Computed values

* NiGeF4 [C2/c, #15], at 3 GPa: PBEsol (remark: doubtful) mean electron mass 2.75 m_e